Rb5DyO4 in Pbca | r²SCAN (remark: 4f moments left out) | magnetic moment 0.00 μB/formula unit
MnPtPdNi in Pmmm | r²SCAN | magnetic moment 5.42 μB/formula unit
La3Mn2O7 in I4/mmm | GGA-PBEsol (remark: another spin order may be lower) | magnetic moment 6.43 μB/formula unit
Dy2RuSi2 in C2/m | r²SCAN (remark: 4f moments left out; the magnetic order is undecided) | magnetic moment 0.22 μB/formula unit
YCo(CN)6 in P63/mmc | DFT-LDA | magnetic moment 0.00 μB/formula unit
ilmenite-type calcium stannate | r²SCAN | magnetic moment 0.00 μB/formula unit
gadolinium nitride (GdN) in Fm-3m | LAK | magnetic moment 7.0 μB/formula unit
Cu5V2O9 in P-6m2 | r2SCAN+U (remark: the magnetic order is undecided) | magnetic moment 0.00 μB/formula unit
Mn6S3SeTe2 in Cm | HSE (remark: another spin order may be lower) | magnetic moment 30.00 μB/formula unit
TiTc2Sb in Fm-3m | GGA-PBEsol | magnetic moment 0.00 μB/formula unit
Cs2Ni2C6O15 in P-31c | r2SCAN+U | magnetic moment 0.00 μB/formula unit
B2 ScCu in Pm-3m | r2SCAN+rVV10 | magnetic moment 0.00 μB/formula unit
trigonal iridium ditelluride | r2SCAN+D4 | magnetic moment 0.00 μB/formula unit
Mn3FeAl4 in P4/mmm | r²SCAN | magnetic moment 7.74 μB/formula unit
ScVAsSe2 in C2/m | r2SCAN+rVV10 | magnetic moment 0.00 μB/formula unit
Nb2Ru3Zn in P-3m1 | r²SCAN | magnetic moment 0.00 μB/formula unit
Ta3MoNi2B4 in Pmm2 | r²SCAN | magnetic moment 0.00 μB/formula unit
Fe3Ni13 in Im-3m | r²SCAN | magnetic moment 18.50 μB/formula unit
Ba2MnSe3 in Cmcm | r2SCAN+rVV10 | magnetic moment 0.00 μB/formula unit
jadeite (NaAlSi2O6) in C2/c | r²SCAN | magnetic moment 0.00 μB/formula unit
Fe7Rh3PdNi3 in P4mm | GGA-PBEsol (remark: another spin order may be lower) | magnetic moment 20.83 μB/formula unit
TlRhF6 in R-3 | r²SCAN | magnetic moment 0.00 μB/formula unit
SrNi3Sn4O12 in Im-3 | r²SCAN (remark: another spin order may be lower) | magnetic moment 6.0 μB/formula unit
Pd5AlSb in Pnma | r²SCAN | magnetic moment 0.00 μB/formula unit
BiIn3S6 in P2_1/m | r2SCAN+rVV10 | magnetic moment 0.00 μB/formula unit
CuP2VS6 in P2/c | rev-vdW-DF2 (remark: not the ground state) | magnetic moment 1.65 μB/formula unit
PbY2NpO8 in Cmmm | r²SCAN | magnetic moment 0.00 μB/formula unit
Ni5Co2Sn in I4/mmm | r²SCAN (remark: another spin order may be lower) | magnetic moment 6.09 μB/formula unit
B2 cobalt aluminide | r²SCAN | magnetic moment 0.00 μB/formula unit
FeRhPdGa in F-43m | GGA-PBEsol (remark: another spin order may be lower) | magnetic moment 3.39 μB/formula unit
RbAuCd4As2 in R-3m | r²SCAN | magnetic moment 0.00 μB/formula unit
Th3Tc3Ga8 in Immm | r²SCAN | magnetic moment 0.00 μB/formula unit